Ca6MgGa5 (Cmmm, orthorhombic) by DFT (r2SCAN) -> E_above_hull 58 meV atom⁻¹, cohesive energy (E_coh) 2.79 eV per atom, DOS(EF) 0.47 per eV per atom, γ_band 13.2 mJ/(mol K²), ρ_calc 3.38 g/cm^3
CsCl-type ZrCo by PBEsol+DMFT (remark: not the ground state) -> γel 9.820 mJ/(mol K²)
Ir3RuO8 (Immm, orthorhombic) by PBEsol+DMFT -> γel 17.82 mJ/(mol K²)
ZnIn2Se2S2 (C2) by r2SCAN+rVV10 -> vibrational contribution to the entropy at 50 K 36.4 J/(mol K), vibrational contribution to the entropy at 100 K 93.8 J/(mol K), vibrational contribution to the entropy at 200 K 184.8 J/(mol K), vibrational contribution to the entropy at 298 K 247.8 J/(mol K), vibrational contribution to the entropy at 600 K 365.4 J/(mol K), vibrational contribution to the entropy at 1000 K 453.6 J/(mol K)
ScCrRh2 (P4/mmm, tetragonal) by DFT (r2SCAN) -> E_above_hull 25 meV atom⁻¹, cohesive energy (E_coh) 5.19 eV per atom, DOS(EF) 0.65 per eV per atom, γ_band 6.12 mJ/(mol K²), ρ_calc 8.28 g/cm^3
Ni2O(PO4) (I41/amd, tetragonal) by DFT (r2SCAN) -> E_above_hull 0.0 meV atom⁻¹, cohesive energy (E_coh) 5.07 eV per atom, DOS(EF) 0.09 per eV per atom, γ_band 1.68 mJ/(mol K²), ρ_calc 4.61 g/cm^3
NiZr6Cl15 (Im-3m, cubic) by DFT (r2SCAN) -> CV at 50 K 152 J/(mol K), CV at 100 K 332 J/(mol K), CV at 200 K 471 J/(mol K), CV at 298 K 510 J/(mol K), CV at 600 K 539 J/(mol K), CV at 1000 K 546 J/(mol K)
Ba2Mg2Zn3 (C2/m, monoclinic) by DFT (r2SCAN) -> E_above_hull 72 meV atom⁻¹, cohesive energy (E_coh) 1.81 eV per atom, DOS(EF) 0.63 per eV per atom, γ_band 10.36 mJ/(mol K²), ρ_calc 4.67 g/cm^3
LaNi4Zn (F-43m, cubic) by DFT (r2SCAN) -> E_above_hull 71 meV atom⁻¹, cohesive energy (E_coh) 4.23 eV per atom, DOS(EF) 0.46 per eV per atom, γ_band 6.48 mJ/(mol K²), ρ_calc 8.50 g/cm^3
Ce2AmO6 (P-3m1, trigonal) by DFT (r2SCAN) -> E_above_hull 11 meV atom⁻¹, cohesive energy (E_coh) 6.53 eV per atom, DOS(EF) 0.25 per eV per atom, γ_band 5.31 mJ/(mol K²), ρ_calc 8.61 g/cm^3, formation energy with SOC -3.544 eV per atom
Ba2ZnTeO6 (Fm-3m, cubic) by DFT (r2SCAN) -> vibrational contribution to the entropy at 50 K 17 J/(mol K), vibrational contribution to the entropy at 100 K 66 J/(mol K), vibrational contribution to the entropy at 200 K 161 J/(mol K), vibrational contribution to the entropy at 298 K 237 J/(mol K), vibrational contribution to the entropy at 600 K 392 J/(mol K), vibrational contribution to the entropy at 1000 K 515 J/(mol K)
Pd5Al IMC by DFT (r2SCAN) -> ΔV/V on formation from the elements -3.07 %, formation enthalpy ΔHf -274.2 kJ/mol, signed distance to the convex hull of competing phases (negative if stable) -31.8 kJ/mol
Ba2Au5Ge (Imm2, orthorhombic) by DFT (r2SCAN) -> E_above_hull 80 meV atom⁻¹, cohesive energy (E_coh) 3.72 eV per atom, DOS(EF) 0.34 per eV per atom, γ_band 6.32 mJ/(mol K²), ρ_calc 10.06 g/cm^3, formation energy with SOC -0.585 eV per atom
HfPd2Zn (Pmmn, orthorhombic) by DFT (r2SCAN) -> E_above_hull 0.0 meV atom⁻¹, cohesive energy (E_coh) 4.71 eV per atom, DOS(EF) 0.47 per eV per atom, γ_band 4.40 mJ/(mol K²), ρ_calc 11.99 g/cm^3, formation energy with SOC -0.700 eV per atom
TiNb3S4Se4 (P3m1, trigonal), at 6 GPa by PBEsol+DMFT -> γel 24.97 mJ/(mol K²)
Hf4PdPt3 (Pm, monoclinic) by DFT (r2SCAN) -> E_above_hull 0.0 meV atom⁻¹, cohesive energy (E_coh) 6.92 eV per atom, DOS(EF) 0.45 per eV per atom, γ_band 8.48 mJ/(mol K²), ρ_calc 15.68 g/cm^3, formation energy with SOC -1.093 eV per atom
TaNb2O6 (P42/mnm) by DFT (r2SCAN) -> E_above_hull 37 meV atom⁻¹, cohesive energy (E_coh) 7.02 eV per atom, DOS(EF) 0.24 per eV per atom, γ_band 5.04 mJ/(mol K²), ρ_calc 7.19 g/cm^3, formation energy with SOC -2.813 eV per atom
MgHgSeS (R3m, rhombohedral) by r2SCAN+rVV10 -> CV at 50 K 34.8 J/(mol K), CV at 100 K 62.0 J/(mol K), CV at 200 K 85.6 J/(mol K), CV at 298 K 92.8 J/(mol K), CV at 600 K 98.0 J/(mol K), CV at 1000 K 99.2 J/(mol K)
In3PAsSb (P3m1, trigonal) by DFT (PBEsol) -> absolute entropy at 298.15 K 234.42 J/(mol K)
Nb2CN (Cmc21, orthorhombic) by PBEsol+DMFT -> γel 5.220 mJ/(mol K²)
Mo5Cr (Cmmm, orthorhombic) by DFT (r2SCAN) -> E_above_hull 85 meV atom⁻¹, cohesive energy (E_coh) 5.19 eV per atom, DOS(EF) 0.50 per eV per atom, γ_band 7.14 mJ/(mol K²), ρ_calc 9.77 g/cm^3
Nb2S2SeTe (Pm, monoclinic), on the lattice of Ti2S2SeTe by PBEsol+DMFT -> γel 13.980 mJ/(mol K²)
Sr2AgZn3 (Imm2) by DFT (r2SCAN) -> E_above_hull 12 meV atom⁻¹, cohesive energy (E_coh) 2.07 eV per atom, DOS(EF) 0.71 per eV per atom, γ_band 10.02 mJ/(mol K²), ρ_calc 5.21 g/cm^3
Ta6CN (P-31c, trigonal) by DFT (r2SCAN) -> E_above_hull 108 meV atom⁻¹, cohesive energy (E_coh) 8.07 eV per atom, DOS(EF) 0.79 per eV per atom, γ_band 14.88 mJ/(mol K²), ρ_calc 15.47 g/cm^3, formation energy with SOC -0.564 eV per atom
Fe3Sn IMC by DFT (r2SCAN) -> ΔV/V on formation from the elements -9.97 %, formation enthalpy ΔHf 12.68 kJ/mol, signed distance to the convex hull of competing phases (negative if stable) 12.68 kJ/mol, Young modulus 139.000 GPa, volume modulus of elasticity 117.9 GPa, rigidity modulus 53.3 GPa
Hf2ZrNi2Rh2As4 (Pm, monoclinic) by DFT (r2SCAN) -> E_above_hull 73 meV atom⁻¹, cohesive energy (E_coh) 5.41 eV per atom, DOS(EF) 0.64 per eV per atom, γ_band 16.5 mJ/(mol K²), ρ_calc 9.74 g/cm^3, formation energy with SOC -0.856 eV per atom
La3Ni (Cmcm) by DFT (r2SCAN) -> E_above_hull 22 meV atom⁻¹, cohesive energy (E_coh) 4.26 eV per atom, DOS(EF) 1.28 per eV per atom, γ_band 12.04 mJ/(mol K²), ρ_calc 6.39 g/cm^3
Sc12MoC7 (R-3, rhombohedral) by DFT (r2SCAN) -> E_above_hull 38 meV atom⁻¹, cohesive energy (E_coh) 5.90 eV per atom, DOS(EF) 0.54 per eV per atom, γ_band 25.2 mJ/(mol K²), ρ_calc 3.68 g/cm^3
Ba2ScSb2 (Ibam, orthorhombic) by r2SCAN+rVV10 -> E_above_hull 40 meV atom⁻¹, cohesive energy (E_coh) 4.02 eV per atom, DOS(EF) 0.29 per eV per atom, γ_band 3.45 mJ/(mol K²), ρ_calc 4.90 g/cm^3, formation energy with SOC -1.171 eV per atom
Ba3Mo2O9 (R-3c, rhombohedral) by a learned potential, harmonic, on a structure that the potential relaxed and DFT didn't -> MLIP ratio of the top to the bottom of the first phonon gap (1 if gapless) 1.11, MLIP zero-point energy E_ZPE 61.2 meV atom⁻¹, S_vib (298 K, MLIP) 337 J/(mol K)
Gd5Pb3 (P63/mcm, hexagonal) by DFT (r2SCAN) -> E_above_hull 0.0 meV atom⁻¹, cohesive energy (E_coh) 4.27 eV per atom, DOS(EF) 0.30 per eV per atom, γ_band 5.76 mJ/(mol K²), ρ_calc 9.56 g/cm^3, formation energy with SOC -0.723 eV per atom
C8H18ClLiN2O4 (Fdd2) by r2SCAN+rVV10 -> vibrational contribution to the entropy at 50 K 48 J/(mol K), vibrational contribution to the entropy at 100 K 126 J/(mol K), vibrational contribution to the entropy at 200 K 262 J/(mol K), vibrational contribution to the entropy at 298 K 371 J/(mol K), vibrational contribution to the entropy at 600 K 649 J/(mol K), vibrational contribution to the entropy at 1000 K 938 J/(mol K)